Computed values

Crystal, Symmetry, Functional, Result
FeCo5, Cmmm, r2SCAN, energy above hull (E_hull) 59 meV per atom; cohesive energy (E_coh) 4.73 eV per atom; D(E_F) 0.57 per eV per atom; bare Sommerfeld coefficient 8.10 mJ/(mol K²); density 8.83 g cm⁻³
Bi2In3Ba, C2/m, r2SCAN+rVV10, energy above hull (E_hull) 91 meV per atom; cohesive energy (E_coh) 2.90 eV per atom; D(E_F) 0.49 per eV per atom; bare Sommerfeld coefficient 6.84 mJ/(mol K²); density 7.71 g cm⁻³; formation energy per atom including spin-orbit coupling -0.365 eV per atom
In3Pt2MgBa2, Cm, r2SCAN, energy above hull (E_hull) 19 meV per atom; cohesive energy (E_coh) 3.81 eV per atom; D(E_F) 0.43 per eV per atom; bare Sommerfeld coefficient 8.08 mJ/(mol K²); density 8.01 g cm⁻³; formation energy per atom including spin-orbit coupling -0.748 eV per atom
Zr2P3O12, Pbcn, r2SCAN, energy above hull (E_hull) 62 meV per atom; cohesive energy (E_coh) 6.07 eV per atom; D(E_F) 0.44 per eV per atom; bare Sommerfeld coefficient 17.5 mJ/(mol K²); density 3.03 g cm⁻³
Ti3CS, Cmcm, r2SCAN, energy above hull (E_hull) 0.0 meV per atom; cohesive energy (E_coh) 6.09 eV per atom; D(E_F) 0.43 per eV per atom; bare Sommerfeld coefficient 5.10 mJ/(mol K²); density 4.83 g cm⁻³
Hf3GeAs2, Immm, r2SCAN, energy above hull (E_hull) 46 meV per atom; cohesive energy (E_coh) 5.75 eV per atom; D(E_F) 0.40 per eV per atom; bare Sommerfeld coefficient 5.64 mJ/(mol K²); density 10.62 g cm⁻³; formation energy per atom including spin-orbit coupling -0.960 eV per atom
Sn7Ga2Ba3, P2/m, r2SCAN, energy above hull (E_hull) 119 meV per atom; cohesive energy (E_coh) 3.31 eV per atom; D(E_F) 0.45 per eV per atom; bare Sommerfeld coefficient 12.7 mJ/(mol K²); density 6.25 g cm⁻³; formation energy per atom including spin-orbit coupling -0.424 eV per atom
BaMg2Ag2, I4/mmm, r2SCAN, energy above hull (E_hull) 78 meV per atom; cohesive energy (E_coh) 2.38 eV per atom; D(E_F) 0.44 per eV per atom; bare Sommerfeld coefficient 5.20 mJ/(mol K²); density 4.86 g cm⁻³
Ti12Al3Sb, Pmmm, r2SCAN, energy above hull (E_hull) 49 meV per atom; cohesive energy (E_coh) 4.63 eV per atom; D(E_F) 0.95 per eV per atom; bare Sommerfeld coefficient 35.7 mJ/(mol K²); density 4.65 g cm⁻³; formation energy per atom including spin-orbit coupling -0.283 eV per atom
Cr2WV, P4/mmm, r2SCAN, energy above hull (E_hull) 100 meV per atom; cohesive energy (E_coh) 4.85 eV per atom; D(E_F) 0.50 per eV per atom; bare Sommerfeld coefficient 4.76 mJ/(mol K²); density 10.65 g cm⁻³; formation energy per atom including spin-orbit coupling 0.061 eV per atom
B19 AuTi, Pmma, r2SCAN, energy above hull (E_hull) 0.0 meV per atom; cohesive energy (E_coh) 4.53 eV per atom; D(E_F) 0.77 per eV per atom; bare Sommerfeld coefficient 3.62 mJ/(mol K²); density 12.05 g cm⁻³; formation energy per atom including spin-orbit coupling -0.520 eV per atom
Ga4Mg, Imma, r2SCAN, energy above hull (E_hull) 97 meV per atom; cohesive energy (E_coh) 2.61 eV per atom; D(E_F) 0.37 per eV per atom; bare Sommerfeld coefficient 4.30 mJ/(mol K²); density 5.59 g cm⁻³
Cu2Fe3SnP6O24, P1, r2SCAN+U, energy above hull (E_hull) 54 meV per atom; D(E_F) 0.22 per eV per atom; bare Sommerfeld coefficient 18.7 mJ/(mol K²); density 3.75 g cm⁻³; formation energy per atom including spin-orbit coupling -2.036 eV per atom
Ca4ZnGa3, Pmm2, r2SCAN, energy above hull (E_hull) 18 meV per atom; cohesive energy (E_coh) 2.75 eV per atom; D(E_F) 0.52 per eV per atom; bare Sommerfeld coefficient 9.76 mJ/(mol K²); density 3.50 g cm⁻³
Au4CuMg2Sr, R-3m, r2SCAN, energy above hull (E_hull) 97 meV per atom; cohesive energy (E_coh) 3.36 eV per atom; D(E_F) 0.33 per eV per atom; bare Sommerfeld coefficient 6.24 mJ/(mol K²); density 10.09 g cm⁻³; formation energy per atom including spin-orbit coupling -0.513 eV per atom
InMgY, P6_3/mmc, r2SCAN, energy above hull (E_hull) 63 meV per atom; cohesive energy (E_coh) 3.20 eV per atom; D(E_F) 0.18 per eV per atom; bare Sommerfeld coefficient 1.29 mJ/(mol K²); density 5.05 g cm⁻³
AlHfRh2, I4/mmm, r2SCAN, energy above hull (E_hull) 0.0 meV per atom; cohesive energy (E_coh) 6.30 eV per atom; D(E_F) 0.27 per eV per atom; bare Sommerfeld coefficient 2.56 mJ/(mol K²); density 11.14 g cm⁻³; formation energy per atom including spin-orbit coupling -1.097 eV per atom
Ag13Al5, Pm, r2SCAN, energy above hull (E_hull) 14 meV per atom; cohesive energy (E_coh) 3.12 eV per atom; D(E_F) 0.22 per eV per atom; bare Sommerfeld coefficient 9.2 mJ/(mol K²); density 8.54 g cm⁻³
ZnFeMn2, P4mm, r2SCAN, energy above hull (E_hull) 79 meV per atom; cohesive energy (E_coh) 3.14 eV per atom; D(E_F) 0.49 per eV per atom; bare Sommerfeld coefficient 4.68 mJ/(mol K²); density 7.06 g cm⁻³
Ga4MgLa, P6/mmm, r2SCAN, energy above hull (E_hull) 17 meV per atom; cohesive energy (E_coh) 3.33 eV per atom; D(E_F) 0.29 per eV per atom; bare Sommerfeld coefficient 4.08 mJ/(mol K²); density 5.99 g cm⁻³
CrMnCuSe4, Imma, r2SCAN, energy above hull (E_hull) 0.0 meV per atom; cohesive energy (E_coh) 3.65 eV per atom; D(E_F) 0.29 per eV per atom; bare Sommerfeld coefficient 4.76 mJ/(mol K²); density 5.74 g cm⁻³
Ga3PdBa2, Fmmm, r2SCAN, energy above hull (E_hull) 62 meV per atom; cohesive energy (E_coh) 3.36 eV per atom; D(E_F) 0.57 per eV per atom; bare Sommerfeld coefficient 8.04 mJ/(mol K²); density 5.81 g cm⁻³
Ca2Rh3Ge, R-3m, r2SCAN, energy above hull (E_hull) 0.0 meV per atom; cohesive energy (E_coh) 4.74 eV per atom; D(E_F) 0.48 per eV per atom; bare Sommerfeld coefficient 6.84 mJ/(mol K²); density 7.27 g cm⁻³
Zn11RhSr, C2/m, r2SCAN, energy above hull (E_hull) 62 meV per atom; cohesive energy (E_coh) 2.02 eV per atom; D(E_F) 0.36 per eV per atom; bare Sommerfeld coefficient 11.0 mJ/(mol K²); density 7.33 g cm⁻³